MgVF5 (magnesium vanadium fluoride) [P21/c] was studied in r2SCAN+U, where its saturation magnetization equals 0.28 T. Within MACE-MPA-0+D3(BJ) (machine-learned potential), LiCd2AlTe4 (lithium cadmium aluminum telluride) [I-42m] is found to have a wavenumber of the lowest-lying optical phonon at the Brillouin zone centre (negative if imaginary) of 36.98 cm^-1. Within r2SCAN+U, CsNa2CeBr6 (cesium sodium cerium bromide) [R3] is found to have an energy above the convex hull of 37 meV per atom and a D_calc of 3.68 g/cm3. Within r2SCAN+rVV10, SrYAuSe3 (strontium yttrium gold selenide) [P21/m] is found to have a shear elastic modulus of 22.3 GPa, a Young's modulus (Y) of 58.4 GPa, a Poisson's ratio ν of 0.31, a D_calc of 6.60 g/cm3, a bulk modulus B of 50.2 GPa and an AU of 2.3. Within r2SCAN+U, Li3MnV4O12 (lithium manganese vanadium oxide) [P1] is found to have a magnetic moment at the Mn site of 4.11 μB. Within HSE, the (01-15) surface of AuRhS2 [R-3m] (ending in half a plane of Au over S, from the bulk band edges) is found to have a surface electron affinity χ of 4.5 eV. Within r2SCAN+U, MnSnF6 [Fm-3m] is found to have an average Bader volume of Mn of 9.9 Å^3, an average Bader volume of Sn of 9.3 Å^3 and an average Bader volume of F of 16.6 Å^3. HgMnI2 (mercury manganese iodide) [R-3m] was studied in r2SCAN+U+rVV10, where its absolute value of the spin moment μS at the Mn site (SOC included) equals 4.62 μB. Within strained cells' levels (r2SCAN, without spin-orbit coupling), Hg2GeTe4 [I-4] (temperature: 600, bands: hse06, carriers: electrons, doping: 19) is found to have an electron deformation potential of 3.4 eV. Within GGA-PBEsol, Fe2PdAl2B2 [Cmmm] (-1.6% biaxial strain in the (001) plane) is found to have a magnetic moment per atom of 0.3 μB/atom. Within r²SCAN, Hf3Cu4Ge2 [P-62m] is found to have a TCR at 300 K of 0.36 % per K, a ρ(77 K) of 10 μΩ-cm, a 8 nm wire resistivity at 300 K along the best of three axes of 83 μΩ-cm, a current-weighted electron mean free path at 300 K of 5.4 nm, a Drude relaxation time at 300 K of 13 fs and a Wiedemann–Franz estimate of κe at T = 300 K of 12 W m-1 K-1. ordered PbCdS1.5Se0.5 [Pmm2] was studied in r²SCAN, where its calculated minimum vertical band gap equals 1.338 eV. Within GGA-PBEsol, Zr2Pt2S2Te3Se3 [Cm] (remark: doubtful: it includes the strain energy of another functional's geometry) is found to have a ΔEf of -0.7 eV/atom. intermetallic Ti2CrRu [P4/mmm] was studied in r²SCAN, where its ε2^inter(3 eV) equals 27 and its ε2^inter(5 eV) equals 13. MoO2(TeO3) [P21/c] was studied in r2SCAN+rVV10, where its single-layer electron affinity equals 4.77 eV, its vertical distance between the top and bottom atoms of a layer equals 5.66 angstrom, its interlayer d-spacing of the bulk equals 6.85 angstrom and its closest interlayer contact distance equals 2.93 angstrom. intermetallic Sr4Mg3Ag2 [C2/m] was studied in r²SCAN, where its shear elastic modulus equals 9.5 GPa, its Young's modulus (Y) equals 24.9 GPa, its Poisson's ratio ν equals 0.31, its D_calc equals 3.51 g/cm3, its bulk modulus B equals 21.3 GPa and its AU equals 2.1. Within r²SCAN, Y2CoRhAl4 [Amm2] is found to have a C44 of 35.4 GPa, a C55 of 56.3 GPa and a C66 of 92.1 GPa. Hf4ZnGeC2 [P-6m2] was studied in GGA-PBEsol (remark: doubtful: the average over energy may be far from the value at the Fermi level itself, and can even change the other way), where its DOS within ~0.2 eV of EF equals 0.468 states/eV per atom. Cu2NiSi (copper nickel silicide) [I-4m2] was studied in r²SCAN, where its main component Vzz of the EFG tensor at Ni equals 1.75 ×10²¹ V/m², its EFG asymmetry parameter η at the Ni site equals 0.00, its modulus of the nickel nuclear quadrupole coupling e²Qq/h equals 6.84 MHz, its highest Ni NQR frequency equals 3.42 MHz, its main component Vzz of the EFG tensor at Si equals -0.43 ×10²¹ V/m² and its EFG asymmetry parameter η at the Si site equals 0.00. Within r2SCAN+rVV10, Mn2PS6 [P-31m] is found to have a spacing between the uppermost valence band and the next one of like spin of 0.54 eV. Ra2PtThO6 (radium platinum thorium oxide) [Fm-3m] was studied in r²SCAN, where its splitting of the top two valence bands equals 0.00 eV. N-type conduction in trigonal lithium potassium sulfate was studied in HSE06 + SOC, where its S (600 K, doping 1e+18 cm⁻³) equals -518 μV/K, its S (600 K, doping 1e+19 cm⁻³) equals -321 μV/K and its S (600 K, doping 1e+20 cm⁻³) equals -142 μV/K. intermetallic LaMg6Cu2 [P4/mmm] was studied in r²SCAN, where its worst-axis resistivity scaling figure of merit ρ0 × λ equals 16.3 ×10⁻¹⁶ Ω m². Within PET-OMat-S (machine-learned potential), intermetallic TiTaCo3Cu [R3m] (remark: without LO-TO splitting) is found to have a highest Γ-point phonon frequency of 388 cm^-1. Within r²SCAN, Ag3SnF7 [Cm] is found to have an average Bader volume of Ag of 19.0 Å^3, an average Bader volume of Sn of 9.0 Å^3 and an average Bader volume of F of 13.0 Å^3. Within r2SCAN+U+rVV10, PuTiCl6 (plutonium titanium chloride) [C2/m] is found to have a density of states effective mass of holes of 16 m_e, an effective DOS Nv (T = 300 K) of 1.6e+21 per cm³, a spacing between the uppermost valence band and the next one of like spin of 0.18 eV and a splitting between the highest spin-up and highest spin-down valence states of 2.23 eV. Within HSE, PdCu2In [P4/mmm] is found to have a calculated band-gap energy of 0.0 eV. RbKS [P42/mmc] was studied in GGA-PBEsol, where its wavenumber of the lowest-lying optical phonon at the Brillouin zone centre (negative if imaginary) equals 60.05 cm^-1, its average high-frequency dielectric constant equals 3.225, its orientation-averaged phonon thermal conductivity at 300 K equals 1.520 W m-1 K-1, its κL perpendicular to c at 300 K equals 1.602 W m-1 K-1, its κL along the c axis at 300 K equals 1.354 W m-1 K-1 and its directionally averaged lattice thermal conductivity at 300 K without isotope scattering equals 1.523 W m-1 K-1. Within r2SCAN+U+rVV10, Na2CuPdBr6 (sodium copper palladium bromide) [P21/c] is found to have an energy above the convex hull of 39 meV per atom and a D_calc of 4.78 g/cm3. Within GGA-PBEsol, intermetallic Ti5Pd [Cmmm] (under uniaxial strain of +2% in the [100] direction) is found to have a wavenumber of the lowest-lying optical phonon at the Brillouin zone centre (negative if imaginary) of 70.55 cm^-1. Within r²SCAN, YZnPO [P4/nmm] is found to have an in-plane (ab) electron effective mass of 0.24 m_e and a me* along c of 1.1 m_e. Na2Sc2RhO6 (sodium scandium rhodium oxide) [C2/m] was studied in r²SCAN, where its hole band mass in a direction inclined at 2° to [100] equals 2.6 m_e, its mh* along b equals 6.0 m_e and its mh* (2° from c*) equals 36 m_e.